DFT results

## monoclinic Li2CO3
r²SCAN results
elastic constant C46: 17.0 GPa

## Ba2Pt2InSn3 in Cm
r²SCAN results
elastic constant C44: 48.9 GPa
elastic constant C55: 20.1 GPa
elastic constant C66: 15.8 GPa
elastic constant C15: 0.2 GPa
elastic constant C25: 1.6 GPa
elastic constant C35: -0.5 GPa

## YAgAl in P-62m
r²SCAN results
elastic constant C11: 125 GPa
elastic constant C12: 57.3 GPa
elastic constant C13: 67.8 GPa
elastic constant C33: 116 GPa
elastic constant C44: 54.6 GPa

## hilgardite-type Eu2B5O9Br
r²SCAN results
elastic constant C11: 148 GPa
elastic constant C12: 23.3 GPa
elastic constant C13: 37.5 GPa
elastic constant C22: 133 GPa
elastic constant C23: 52.9 GPa
elastic constant C33: 207 GPa